| compound | symmetry | functional | calculated offset of the absorption onset above the band gap [eV] | optical absorption edge at 10 μm⁻¹ (direct transitions only) [eV] | 589 nm absorption coefficient due to k-conserving transitions [per μm] | theoretical maximum power conversion efficiency of a 0.5 μm thick solar cell from direct absorption [%] |
|---|---|---|---|---|---|---|
| Rb2Ca2USe6 | C2/m | r2SCAN+rVV10 shifted to the HSE06 gap | 0.40 | 2.62 | 0.00 | 13.8 |
| Ge7Si25 | P1 | r2SCAN shifted to the HSE06 gap | 1.45 | 3.05 | 0.31 | 6.9 |